Computed values

Ti15OsS32 (titanium osmium sulfide) (space group C2/m)
functional: r2SCANh
remark: the magnetic order is undecided
net moment per formula unit: 2.00 μB

PdTl2I2Cl4 (space group I4/mmm)
functional: r2SCAN+rVV10
net moment per formula unit: 0.00 μB

AuZn4LiSi4F30 (space group P-1)
functional: r2SCAN+rVV10
net moment per formula unit: 0.00 μB

Ag2PuF6 (space group Immm)
functional: r2SCAN
net moment per formula unit: 0.00 μB

Al2WO6 (aluminum tungsten oxide) (space group P-31m)
functional: r2SCAN
net moment per formula unit: 0.00 μB

V2SeTe (space group P-6m2)
functional: PBEsol
remark: not the ground state
net moment per formula unit: 4.05 μB

Be3VN3 (beryllium vanadium nitride) (space group P-6m2)
functional: r2SCAN
net moment per formula unit: 0.00 μB

CuInF6 (copper indium fluoride) (space group P312)
functional: r2SCAN
net moment per formula unit: 0.00 μB